{"compound": "NbCr2Si6", "space_group": "No. 21", "method": "r²SCAN", "shear modulus [GPa]": 155, "Young's modulus [GPa]": 364, "Poisson ratio": 0.17, "density [g/cm³]": 5.30, "hydrostatic bulk modulus [GPa]": 184, "universal anisotropy index": 0.02}
{"compound": "chalcopyrite MgSnAs2", "system": "hydrogen interstitial (H(i)), at the allowed chemical potentials that minimize its formation energy", "method": "r2SCAN+rVV10 with HSE06 band edges", "formation energy with Fermi level at valence band top (charge +1) [eV]": 0.79, "formation energy with Fermi level at valence band top (charge -1) [eV]": 2.87}
{"compound": "Mg3Cu5", "space_group": "No. 123", "method": "r²SCAN", "absorption of a small sphere in water (400 to 700 nm) [μm²/μm³]": 23, "absorption of a small sphere in water (700 to 1350 nm) [μm²/μm³]": 1.4}
{"compound": "amorphous Ta65Ir21Si14", "method": "r²SCAN", "remark": "a learned potential made the glass; this method failed its lab check", "total thermal conductivity (600 K) [W/(m K)]": 8.49}
{"compound": "Mg4ZnSn3", "space_group": "P4/mmm", "system": "(110) surface, 11.3 Å film", "method": "r2SCAN+D3(BJ)-ATM", "work function [eV]": 3.9}
{"compound": "MgCr3O9", "space_group": "No. 9", "method": "r2SCAN+U", "electron density of states mass [m_e]": 7.6, "effective density of conduction states at 300 K [per cm³]": 5.3e+20, "distance to the next conduction band of its spin [eV]": 0.21, "hole density of states mass [m_e]": 17, "effective density of valence states at 300 K [per cm³]": 1.7e+21, "distance to the next valence band of its spin [eV]": 0.05}
{"compound": "MgAu6Ge", "space_group": "No. 123", "method": "r²SCAN", "absorption of a small sphere in water (400 to 700 nm) [μm²/μm³]": 20, "absorption of a small sphere in water (700 to 1350 nm) [μm²/μm³]": 3.0}
{"compound": "Ge3Si11", "space_group": "R3m", "system": "+1.6% uniaxial strain along [1-100]", "method": "PET-OMat-S (machine-learned potential)", "lowest optical phonon at the zone centre (negative if imaginary) [cm⁻¹]": 53.15}
{"compound": "Mn2VO9", "space_group": "No. 4", "method": "HSE", "calculated least direct gap [eV]": 2.10}
{"compound": "YMg2Si2", "space_group": "No. 123", "method": "r²SCAN", "plasma frequency [eV]": 4.15, "rms Fermi velocity [×10⁵ m/s]": 6.50, "resistivity times mean free path [×10⁻¹⁶ Ω m²]": 19.9, "lowest plasma frequency [eV]": 3.11, "highest plasma frequency [eV]": 4.58, "resistivity times mean free path along best axis [×10⁻¹⁶ Ω m²]": 16.8}
{"compound": "RbAgBiCl6", "space_group": "No. 5", "method": "HSE", "sizes of the largest moments within atomic spheres (Ag) [μB]": 0.43, "sizes of the largest moments within atomic spheres (Cl) [μB]": 0.13}
{"compound": "ZnIn2SnP4", "space_group": "No. 121", "method": "r²SCAN", "electron mass (in the ab plane) [m_e]": 0.096, "electron mass (along c) [m_e]": 0.11}